Simulation summary

[DFT-r2SCAN] A15 Mo3Pt: permittivity at 633 nm (ε1) = -9.3, permittivity at 633 nm (ε2) = 46
[DFT-r2SCAN] orthorhombic Y2NiGe3 (space group Pmm2): permittivity at 633 nm (ε1) = -0.73, permittivity at 633 nm (ε2) = 17
[DFT-r2SCAN] orthorhombic ZrNiPt (space group Cmcm): permittivity at 633 nm (ε1) = -2.0, permittivity at 633 nm (ε2) = 28
[DFT-r2SCAN] Ba2Pt3CuSn4 (space group P-4m2): permittivity at 633 nm (ε1) = -8.7, permittivity at 633 nm (ε2) = 17